Simulation summary

[r2SCAN meta-GGA] YTaN2O in Ima2, No. 46 (remark: doubtful: it includes the strain energy of another functional's geometry): energy relative to the Fmmm structure = -42.32 meV/atom